{"formula": "La2Pd7PtAl6", "sg": "Pm", "xc": "PBEsol", "unit cell volume [Å³]": 277.2, "number of formula units Z": 1}